formula & symmetry & functional & heat capacity at 50 K and constant volume [J/(mol K)] & heat capacity at 100 K and constant volume [J/(mol K)] & heat capacity at 200 K and constant volume [J/(mol K)] & heat capacity at 298 K and constant volume [J/(mol K)] & heat capacity at 600 K and constant volume [J/(mol K)] & heat capacity at 1000 K and constant volume [J/(mol K)] \\
\hline
K2Mn(SeO4)2·2H2O & P-1 & r²SCAN+U & 80 & 165 & 262 & 317 & 391 & 426 \\
magnesium cobalt palladium oxide MgCoPdO$_{4}$ & #74 & r²SCAN+U & 11.9 & 42.7 & 100.1 & 130.9 & 161.7 & 169.4 \\
Cu3Au-type MnNi$_{3}$ & - & r²SCAN & 12.8 & 49.2 & 81.6 & 91.2 & 97.6 & 98.8 \\
cesium alanate (CsAlH4) & #62 & r²SCAN & 35.4 & 52.2 & 71.4 & 85.2 & 114.0 & 132.0 \\
AgInCr4S8 & F-43m & r²SCAN & 57 & 155 & 270 & 309 & 339 & 346 \\
La4 O4 S2 Se1 & #38 & r²SCAN & 62 & 138 & 213 & 242 & 265 & 271 \\
MoSeS & P-3m1 & r²SCAN+rVV10 & 10.5 & 31.5 & 56.7 & 65.7 & 72.3 & 73.8 \\
CuAu-ordered CuInTe2 & P-4m2 & r²SCAN+rVV10 & 46.0 & 77.2 & 93.2 & 96.8 & 98.8 & 99.6 \\